DFT results

Formula, Symmetry, Functional, Result, experiment
Rb2NpI6, R-3, hybrid DFT (HSE06), calculated smallest valence-to-conduction band separation at the same k-point 2.28 eV, -
orthorhombic ZnGeN2, No. 33, hybrid DFT (HSE06), calculated smallest valence-to-conduction band separation at the same k-point 3.28 eV; crystal density 6.06 g cm⁻³, band gap = 3.3 eV (approximate value)
GaMo4Te8, F-43m, hybrid DFT (HSE06), calculated smallest valence-to-conduction band separation at the same k-point 0.77 eV, -
Sc2W3O12, Pbcn, r2SCANh, calculated smallest valence-to-conduction band separation at the same k-point 5.64 eV; crystal density 4.45 g cm⁻³; E_compound − E_competing phases -12 meV/atom, density = 4440 kg/m³
anglesite (PbSO4), No. 62, DFT-LDA, calculated smallest valence-to-conduction band separation at the same k-point 4.46 eV, -
K2LiNpSe4, No. 10, hybrid DFT (HSE06), calculated smallest valence-to-conduction band separation at the same k-point 1.03 eV, -
ZnSiP2, No. 33, hybrid DFT (HSE06), calculated smallest valence-to-conduction band separation at the same k-point 2.21 eV, "ZnSiP2 (I-42d): smallest direct gap = 2.96 eV (300 K, electroreflectance)"
KLuCuS3, No. 63, hybrid DFT (HSE06), calculated smallest valence-to-conduction band separation at the same k-point 0.73 eV, -